Computed values

Zn2ScSbO6 (space group R3), (11-20) surface, ending in O over O and O, from the bulk band edges by HSE06 -> surface ionization potential 8.32 eV